Computed values

full-Heusler Fe2NbGa (Fm-3m) by PBE -> conventional cell volume 207.0 Å³, number of formula units Z 4
Sn3PtS4Se2Te2 (Cm) by rVV10 -> volume of the conventional unit cell (24 atoms) 615.0 Å³, volume per atom 25.63 Å³
monoclinic Ga2S3 (Cc) by LDA -> unit-cell volume (Z = 4) 408.0 Å³, volume per atom 20.40 Å³
B20 RhSn by r2SCAN -> volume of the unit cell (8 atoms) 137.0 Å³